## Pt2CoRu5Al8 (space group I4/mmm, #139)
DFT (PBEsol) results
volume of the conventional unit cell: 421.7 Å³
number of formula units Z: 2

## PuScNi3Ga (space group P-3m1, #164)
DFT (PBE) results
volume of the conventional unit cell (Z = 2): 182.6 Å³

## Zn3FeSe3S (space group Pmm2)
r2SCAN meta-GGA results
volume of the conventional unit cell (8 atoms): 175.0 Å³

## PbO (space group P4/nmm)
r2SCAN+rVV10 results
volume of the conventional unit cell: 79.32 Å³
number of atoms in the cell: 4

## Bi2SbSe3 (space group P3m1)
PBE+D3(BJ) results
volume of the conventional unit cell: 340.8 Å³
number of atoms in the cell: 12

## MgAgAs-type ErPdSb
r2SCANh results
volume of the conventional unit cell: 275.3 Å³
number of atoms in the cell: 12

## KFeV2O7 (space group P2/c, #13)
PBE+U results
volume of the conventional unit cell: 283.6 Å³
number of atoms in the cell: 22

## cubic SrSnO3 (space group Pm-3m)
revTPSS results
volume of the conventional unit cell (Z = 1): 68.74 Å³

## MgZn2F6 (space group P42/mnm)
DFT (PBEsol) results
volume of the conventional unit cell (Z = 2): 205.2 Å³

## PbBr2 (space group Fm-3m, #225)
DFT (PBE) results
volume of the conventional unit cell: 408.9 Å³
number of atoms in the cell: 12

## C15 HfZn2
optB88-vdW results
volume of the conventional unit cell (Z = 8): 391.9 Å³

## K2PbI2F2 (space group I4/mmm, #139)
r2SCAN+rVV10 results
volume of the conventional unit cell (14 atoms): 419.2 Å³
volume per atom: 29.94 Å³

## Hf4SnC2As (space group P-6m2, #187)
r2SCAN meta-GGA results
volume of the conventional unit cell: 132.7 Å³
number of formula units Z: 1

## Hg2SnGeSb3P (space group P1, #1)
DFT (PBEsol) results
volume of the conventional unit cell: 241.0 Å³
number of atoms in the cell: 8

## PrNi3Ge2 (space group P6/mmm, #191)
DFT (PBE) results
volume of the conventional unit cell: 94.74 Å³
number of atoms in the cell: 6
volume per atom: 15.79 Å³

## Ba3Zn2P4 (space group C2/m, #12)
DFT (PBEsol) results
volume of the conventional unit cell: 448.0 Å³
number of atoms in the cell: 18

## KAlSi2S6 (space group P1)
r2SCAN meta-GGA results
volume of the conventional unit cell: 231.7 Å³
number of atoms in the cell: 10

## TiFeH6 (space group F-43m, #216)
r2SCAN meta-GGA results
volume of the conventional unit cell: 204.5 Å³
number of atoms in the cell: 32

## tiemannite (HgSe)
PBEsol+D3(BJ) results
volume of the conventional unit cell: 221.4 Å³
number of formula units Z: 4

## Ca2PtNiO6 (space group R-3, #148)
r2SCAN meta-GGA results
volume of the conventional unit cell (hexagonal axes): 328.0 Å³
number of atoms in the cell: 30
volume per atom: 10.93 Å³

## La2PoTe (space group P4/mmm, #123)
DFT (PBEsol) results
volume of the conventional unit cell (Z = 1): 135.3 Å³

## Ag2SiS3 (space group P21/c, #14)
r2SCAN meta-GGA results
volume of the conventional unit cell (Z = 4): 515.7 Å³

## MnCo5Pt2 (space group I4/mmm, #139)
MACE-MPA-0 (machine-learned potential) results
volume of the conventional unit cell: 200.8 Å³
number of formula units Z: 2

## B1 HfN
r2SCAN meta-GGA results
volume of the conventional unit cell (8 atoms): 91.82 Å³

## ZrPb2S5Se (space group P3m1, #156)
PET-OMat-S+D3(BJ) (machine-learned potential) results
volume of the conventional unit cell (9 atoms): 212.7 Å³
volume per atom: 23.63 Å³

## LiPuSn2Se4 (space group P2/m, #10)
r2SCAN+rVV10 results
volume of the conventional unit cell: 206.6 Å³
number of formula units Z: 1
volume per atom: 25.82 Å³

## IrPtCu2Al8 (space group P422, #89)
DFT (PBEsol) results
volume of the conventional unit cell (Z = 1): 181.4 Å³
volume per atom: 15.12 Å³

## TiWO5 (space group P42/mnm, #136)
r2SCAN+rVV10 results
volume of the conventional unit cell (Z = 4): 317.2 Å³
volume per atom: 11.33 Å³

## YSc2InN4 (space group I-4m2, #119)
PET-OMAD-S+D3(BJ) (machine-learned potential) results
volume of the conventional unit cell (Z = 2): 192.7 Å³
volume per atom: 12.04 Å³

## CdAs2O6 (space group P-31m)
PET-MAD-S 1.6 (machine-learned potential) results
volume of the conventional unit cell: 99.66 Å³
number of atoms in the cell: 9

## NiGe2 (space group Pnnm, #58)
r2SCAN+rVV10 results
volume of the conventional unit cell: 90.94 Å³
number of formula units Z: 2

## Cr2Ni12P7 (space group P-6, #174)
DFT (PBE) results
volume of the conventional unit cell (Z = 1): 241.5 Å³